NiAs-type ZrTe [P6$_{3}$/mmc, no. 194] by r²SCAN → real part of the dielectric constant at a wavelength of 633 nm 0.30, optical dielectric constant (imaginary part, 633 nm) 17
tetragonal ZrP$_{2}$S$_{8}$ [P$\bar{4}$n2, no. 118] by r²SCAN+rVV10 shifted to the HSE06 gap → long-wavelength refractive index 2.32, electronic dielectric constant 5.39, refractive index at a wavelength of 589 nm 2.46, birefringence Δn at long wavelengths 0.109, refractive-index anisotropy at 589 nm 0.135, photon energy hν at the 1 per micron onset of direct absorption 2.68 eV